Simulation summary

According to r2SCAN, CrNi4 (I4/m) has a mean Bader basin volume (Cr) of 9.6 Å³ and a mean Bader basin volume (Ni) of 11.1 Å³.

According to r2SCAN+rVV10, Tc3Se4Cl (P-1) has a mean Bader basin volume (Tc) of 13.3 Å³, a mean Bader basin volume (Se) of 26.6 Å³ and a mean Bader basin volume (Cl) of 28.9 Å³.

At the r2SCAN level, Ag4InAl2 (P3m1) shows a mean Bader basin volume (Ag) of 19.7 Å³, a mean Bader basin volume (In) of 19.8 Å³ and a mean Bader basin volume (Al) of 12.7 Å³.

According to r2SCAN+rVV10, RbNa5I6 (C2/m) has a mean Bader basin volume (Rb) of 27.4 Å³, a mean Bader basin volume (Na) of 10.6 Å³ and a mean Bader basin volume (I) of 57.4 Å³.

At the r2SCAN level, Y3MgAu3In2 (Amm2) shows a mean Bader basin volume (Y) of 16.3 Å³, a mean Bader basin volume (Mg) of 7.0 Å³, a mean Bader basin volume (Au) of 33.1 Å³ and a mean Bader basin volume (In) of 24.5 Å³.

According to r2SCAN+rVV10, NaTlLaCl5 (C2/c) has a mean Bader basin volume (Na) of 10.1 Å³, a mean Bader basin volume (Tl) of 33.9 Å³, a mean Bader basin volume (La) of 20.8 Å³ and a mean Bader basin volume (Cl) of 36.5 Å³.

At the r2SCAN level, SmBiW2O9 (Pnma) shows a mean Bader basin volume (Sm) of 15.0 Å³, a mean Bader basin volume (Bi) of 20.3 Å³, a mean Bader basin volume (W) of 9.7 Å³ and a mean Bader basin volume (O) of 14.4 Å³.

At the r2SCAN level, LaMg2 (P63/mmc) shows a mean Bader basin volume (La) of 32.0 Å³ and a mean Bader basin volume (Mg) of 26.5 Å³.

At the r2SCAN level, Pd3CuAu12 (P4/mmm) shows a mean Bader basin volume (Pd) of 15.3 Å³, a mean Bader basin volume (Cu) of 11.4 Å³ and a mean Bader basin volume (Au) of 17.4 Å³.

At the r2SCAN level, TiRh6Al (P4/mmm) shows a mean Bader basin volume (Ti) of 8.8 Å³, a mean Bader basin volume (Rh) of 16.0 Å³ and a mean Bader basin volume (Al) of 5.5 Å³.

According to r2SCAN, LaFeC (C2/m) has a mean Bader basin volume (La) of 24.1 Å³, a mean Bader basin volume (Fe) of 15.8 Å³ and a mean Bader basin volume (C) of 12.8 Å³.

At the r2SCAN+U level, Cs2KCeBr6 (Fm-3m) shows a mean Bader basin volume (Cs) of 47.0 Å³, a mean Bader basin volume (K) of 20.0 Å³, a mean Bader basin volume (Ce) of 20.5 Å³ and a mean Bader basin volume (Br) of 47.6 Å³.

At the r2SCAN level, Zn2PCl (I-42d) shows a mean Bader basin volume (Zn) of 15.7 Å³, a mean Bader basin volume (P) of 27.6 Å³ and a mean Bader basin volume (Cl) of 28.5 Å³.

At the r2SCAN level, Tl2Ag2TeS4 (C2/m) shows a mean Bader basin volume (Tl) of 29.2 Å³, a mean Bader basin volume (Ag) of 18.1 Å³, a mean Bader basin volume (Te) of 20.3 Å³ and a mean Bader basin volume (S) of 25.3 Å³.

At the r2SCAN level, Am6ZrO12 (R-3) shows a mean Bader basin volume (Am) of 17.1 Å³, a mean Bader basin volume (Zr) of 10.4 Å³ and a mean Bader basin volume (O) of 13.7 Å³.

According to r2SCAN, U2Pd2Sn (P4/mbm) has a mean Bader basin volume (U) of 21.7 Å³, a mean Bader basin volume (Pd) of 21.6 Å³ and a mean Bader basin volume (Sn) of 27.3 Å³.

At the r2SCAN level, LiTlNd2Mo4O16 (C2/c) shows a mean Bader basin volume (Li) of 3.4 Å³, a mean Bader basin volume (Tl) of 28.2 Å³, a mean Bader basin volume (Nd) of 16.0 Å³, a mean Bader basin volume (Mo) of 9.9 Å³ and a mean Bader basin volume (O) of 14.7 Å³.

At the r2SCAN+rVV10 level, CIPS (CuInP2S6) (Cc) shows a mean Bader basin volume (Cu) of 15.3 Å³, a mean Bader basin volume (In) of 15.6 Å³, a mean Bader basin volume (P) of 11.1 Å³ and a mean Bader basin volume (S) of 26.3 Å³.

According to r2SCAN, Na2Cr2SbS6 (C2/m) has a mean Bader basin volume (Na) of 9.5 Å³, a mean Bader basin volume (Cr) of 9.8 Å³, a mean Bader basin volume (Sb) of 16.9 Å³ and a mean Bader basin volume (S) of 28.3 Å³.

According to r2SCAN, RbAsO2 (Pbcm) has a mean Bader basin volume (Rb) of 25.1 Å³, a mean Bader basin volume (As) of 21.0 Å³ and a mean Bader basin volume (O) of 16.8 Å³.

According to r2SCAN, Mg2ZnO3 (Cmc21) has a mean Bader basin volume (Mg) of 5.0 Å³, a mean Bader basin volume (Zn) of 10.8 Å³ and a mean Bader basin volume (O) of 16.7 Å³.

At the r2SCAN level, ZrAg4 (Pnma) shows a mean Bader basin volume (Zr) of 14.6 Å³ and a mean Bader basin volume (Ag) of 18.8 Å³.

At the r2SCAN level, VMoP2 (P-3m1) shows a mean Bader basin volume (V) of 9.3 Å³, a mean Bader basin volume (Mo) of 13.3 Å³ and a mean Bader basin volume (P) of 16.3 Å³.

At the r2SCAN level, Sc3As2 (Pnma) shows a mean Bader basin volume (Sc) of 13.4 Å³ and a mean Bader basin volume (As) of 31.1 Å³.